Calculated properties

compound; space group; theory; remark; result
BiInPt₂Ti₂; #122; r2SCAN with spin–orbit coupling; The undoped crystal's own electrons and holes change the coefficient by 10 μV/K or more up to 10¹⁸ per cm³ at 600 K and up to 10¹⁹ at 900 K, and the second set's often at heavier doping and lower temperature too. Those values hang on the gap, and on giving electrons and holes the same relaxation time; "undoped electrical conductivity over relaxation time at 600 K 0.0065 ×10¹⁸ per Ω m s; undoped electrical conductivity over relaxation time at 900 K 0.14 ×10¹⁸ per Ω m s"
Bi₂PrLi₃; #164; r2SCAN with spin–orbit coupling; The undoped crystal's own electrons and holes change the coefficient by 10 μV/K or more up to 10²⁰ per cm³ at 300 K, up to 10²⁰ at 600 K and up to 10²⁰ at 900 K, and the second set's often at heavier doping and lower temperature too. Those values, of which some even have their sign reversed, hang on the overlap, and on giving electrons and holes the same relaxation time. r2SCAN can close a real gap. In the DFT code and without spin-orbit coupling, HSE06 gives these bands no gap; "intrinsic σ/τ along the a axis at 300 K 39 ×10¹⁸ per Ω m s; intrinsic σ/τ along the a axis at 600 K 42 ×10¹⁸ per Ω m s; intrinsic σ/τ along the a axis at 900 K 48 ×10¹⁸ per Ω m s; c-axis electrical conductivity per relaxation time σ/τ of the undoped material at 300 K 36 ×10¹⁸ per Ω m s; c-axis electrical conductivity per relaxation time σ/τ of the undoped material at 600 K 37 ×10¹⁸ per Ω m s; c-axis electrical conductivity per relaxation time σ/τ of the undoped material at 900 K 38 ×10¹⁸ per Ω m s"
AlCdCuTe₃; #8; r2SCAN with spin–orbit coupling; The undoped crystal's own electrons and holes change the coefficient by 10 μV/K or more up to 10¹⁸ per cm³ at 900 K, and the second set's often at heavier doping and lower temperature too. Those values hang on the gap, and on giving electrons and holes the same relaxation time. r2SCAN usually makes a gap too narrow. HSE06 gives these bands a gap of 1.36 eV; "undoped electrical conductivity over relaxation time at 600 K 0.00041 ×10¹⁸ per Ω m s; undoped electrical conductivity over relaxation time at 900 K 0.017 ×10¹⁸ per Ω m s"
bismuth telluride; #164; r2SCAN with spin–orbit coupling; The undoped crystal's own electrons and holes change the coefficient by 10 μV/K or more up to 10¹⁹ per cm³ at 300 K, up to 10²⁰ at 600 K and up to 10²⁰ at 900 K, and the second set's often at heavier doping and lower temperature too. Those values, of which some even have their sign reversed, hang on the gap, and on giving electrons and holes the same relaxation time. r2SCAN usually makes a gap too narrow. HSE06 gives these bands a gap of 0.11 eV; "intrinsic σ/τ along the a axis at 300 K 0.59 ×10¹⁸ per Ω m s; intrinsic σ/τ along the a axis at 600 K 3.4 ×10¹⁸ per Ω m s; intrinsic σ/τ along the a axis at 900 K 7.2 ×10¹⁸ per Ω m s; c-axis electrical conductivity per relaxation time σ/τ of the undoped material at 300 K 0.096 ×10¹⁸ per Ω m s; c-axis electrical conductivity per relaxation time σ/τ of the undoped material at 600 K 0.56 ×10¹⁸ per Ω m s; c-axis electrical conductivity per relaxation time σ/τ of the undoped material at 900 K 1.3 ×10¹⁸ per Ω m s"
PtSi₃P₂; #1; HSE06 with spin–orbit coupling; -; "undoped electrical conductivity over relaxation time at 600 K 0.00027 ×10¹⁸ per Ω m s; undoped electrical conductivity over relaxation time at 900 K 0.014 ×10¹⁸ per Ω m s"
ordered Hf₀.₅Ti₀.₅S₂; #12; r2SCAN with spin–orbit coupling; The undoped crystal's own electrons and holes change the coefficient by 10 μV/K or more up to 10¹⁸ per cm³ at 600 K and up to 10¹⁹ at 900 K, and the second set's often at heavier doping and lower temperature too. Those values hang on the gap, and on giving electrons and holes the same relaxation time. r2SCAN usually makes a gap too narrow. HSE06 gives these bands a gap of 1.09 eV; "electrical conductivity per relaxation time σ/τ of the undoped material in its most conductive direction at 300 K 0.00013 ×10¹⁸ per Ω m s; electrical conductivity per relaxation time σ/τ of the undoped material in its most conductive direction at 600 K 0.079 ×10¹⁸ per Ω m s; electrical conductivity per relaxation time σ/τ of the undoped material in its most conductive direction at 900 K 0.90 ×10¹⁸ per Ω m s; undoped σ/τ along the second-best conducting axis at 300 K 0.00012 ×10¹⁸ per Ω m s; undoped σ/τ along the second-best conducting axis at 600 K 0.072 ×10¹⁸ per Ω m s; undoped σ/τ along the second-best conducting axis at 900 K 0.71 ×10¹⁸ per Ω m s"
Ag2CdSiTe2Se2; Fmm2; r2SCAN with spin–orbit coupling; The undoped crystal's own electrons and holes change the coefficient by 10 μV/K or more up to 10¹⁸ per cm³ at 600 K and up to 10¹⁹ at 900 K, and the second set's often at heavier doping and lower temperature too. Those values, of which some even have their sign reversed, hang on the gap, and on giving electrons and holes the same relaxation time. r2SCAN usually makes a gap too narrow. HSE06 gives these bands a gap of 0.91 eV; "c-axis electrical conductivity per relaxation time σ/τ of the undoped material at 300 K 0.00019 ×10¹⁸ per Ω m s; c-axis electrical conductivity per relaxation time σ/τ of the undoped material at 600 K 0.043 ×10¹⁸ per Ω m s; c-axis electrical conductivity per relaxation time σ/τ of the undoped material at 900 K 0.32 ×10¹⁸ per Ω m s"
CZTS; #121; HSE06 with spin–orbit coupling; -; "undoped electrical conductivity over relaxation time at 600 K 6.4e-05 ×10¹⁸ per Ω m s; undoped electrical conductivity over relaxation time at 900 K 0.0052 ×10¹⁸ per Ω m s"
RhNiAs; #129; HSE06 with spin–orbit coupling; -; "undoped electrical conductivity over relaxation time at 300 K 260 ×10¹⁸ per Ω m s; undoped electrical conductivity over relaxation time at 600 K 260 ×10¹⁸ per Ω m s; undoped electrical conductivity over relaxation time at 900 K 260 ×10¹⁸ per Ω m s"
Mo₃Te₂S₄; #156; HSE06 with spin–orbit coupling; -; "intrinsic σ/τ along the a axis at 300 K 47 ×10¹⁸ per Ω m s; intrinsic σ/τ along the a axis at 600 K 47 ×10¹⁸ per Ω m s; intrinsic σ/τ along the a axis at 900 K 49 ×10¹⁸ per Ω m s"
Bi₂Sr₂Ba; #164; HSE06 with spin–orbit coupling; -; "undoped electrical conductivity over relaxation time at 600 K 0.00018 ×10¹⁸ per Ω m s; undoped electrical conductivity over relaxation time at 900 K 0.010 ×10¹⁸ per Ω m s"
SrSn3Se4; Pm; r2SCAN with spin–orbit coupling; The undoped crystal's own electrons and holes change the coefficient by 10 μV/K or more up to 10¹⁸ per cm³ at 900 K, and the second set's often at heavier doping and lower temperature too. Those values hang on the gap, and on giving electrons and holes the same relaxation time. r2SCAN usually makes a gap too narrow. HSE06 gives these bands a gap of 0.83 eV; "undoped electrical conductivity over relaxation time at 600 K 0.0051 ×10¹⁸ per Ω m s; undoped electrical conductivity over relaxation time at 900 K 0.091 ×10¹⁸ per Ω m s"